Computed values

Task: estimate the r²SCAN result for rhombohedral Mn$_4$Co (R$\bar{3}$m).
Answer: magnetic moment per formula unit 0.00 μB

Q: What does HSE06 give for monoclinic Zn$_9$GeF$_{20}$ (C2/m)?
A: The magnetic moment per formula unit is 0.00 μB.

Q: What does r2SCAN+rVV10 give for trigonal BiCdI$_2$ (P$\bar{3}$m1)?
A: The magnetic moment per formula unit is 0.00 μB.

Q: What does r²SCAN give for tetragonal LiAgCu$_2$I$_4$ (I$\bar{4}$2m)?
A: The magnetic moment per formula unit is 0.00 μB.

Q: What does r²SCAN give for orthorhombic Rh$_2$InSn$_2$Sb (Fmm2)?
A: The magnetic moment per formula unit is 0.00 μB.

Task: estimate the r2SCAN-L result for cubic CrRh$_3$ (Pm$\bar{3}$m) (remark: other calculations of this phase find no net moment).
Answer: magnetic moment per formula unit 1.57 μB

Q: What does r2SCAN+rVV10 give for Cs3LiNp3S8 (R-3m)?
A: The magnetic moment per formula unit is 0.00 μB.

Task: estimate the revPBE result for monoclinic Mg$_2$Mn$_3$O$_8$ (C2/m) (remark: other calculations of this phase find no net moment).
Answer: magnetic moment per formula unit 9.00 μB

Q: What does r2SCAN+rVV10 give for trigonal KLa$_2$AsSe$_2$ (P$\bar{3}$m1)?
A: The magnetic moment per formula unit is 0.00 μB.

Q: What does r2SCAN+U give for monoclinic Ni$_{11}$V$_2$O$_{16}$ (Cm) (remark: the magnetic order is undecided)?
A: The magnetic moment per formula unit is 8.00 μB.

Task: estimate the HSE12s result for orthorhombic Fe$_3$Pt$_2$PdNi$_6$ (Pmm2) (remark: doubtful: the cell isn't fully relaxed; another spin order may be lower).
Answer: magnetic moment per formula unit 16.96 μB

Task: estimate the r²SCAN result for tetragonal KF$_2$ (I4/mmm) (remark: the magnetic order is undecided).
Answer: magnetic moment per formula unit 1.00 μB

Q: What does r²SCAN give for tetragonal ZrIr$_2$Si$_2$ (I4/mmm)?
A: The magnetic moment per formula unit is 0.00 μB.

Q: What does r²SCAN give for orthorhombic Ba$_2$CrS$_4$ (Cmcm)?
A: The magnetic moment per formula unit is 2.00 μB.

Task: estimate the r2SCAN+U result for Ba2CrVO6 (P63/mmc).
Answer: magnetic moment per formula unit 0.00 μB

Task: estimate the r²SCAN result for Sc2AlC (P63/mmc).
Answer: magnetic moment per formula unit 0.00 μB

Task: estimate the r²SCAN result for PtCo2 (Cmcm).
Answer: magnetic moment per formula unit 4.22 μB

Task: estimate the r²SCAN result for hexagonal BaCa$_2$SbN (P6$_3$/mmc).
Answer: magnetic moment per formula unit 0.00 μB

Q: What does r2SCAN+rVV10 give for Cs3Pu3SnS8 (R-3m)?
A: The magnetic moment per formula unit is 14.56 μB.

Task: estimate the r²SCAN result for orthorhombic NaY$_3$Se$_4$ (Cmmm).
Answer: magnetic moment per formula unit 0.00 μB

Task: estimate the r²SCAN result for rhombohedral Fe$_3$Ga$_2$ (R$\bar{3}$m).
Answer: magnetic moment per formula unit 6.53 μB

Q: What does r²SCAN give for orthorhombic GdY$_7$O$_{12}$ (I2$_1$2$_1$2$_1$)?
A: The magnetic moment per formula unit is 7.0 μB.

Q: What does r²SCAN give for La3Ni2In7 (Cmmm)?
A: The magnetic moment per formula unit is 0.00 μB.

Task: estimate the PBEsol result for monoclinic KEuPSe$_4$ (P2$_1$/m).
Answer: magnetic moment per formula unit 6.89 μB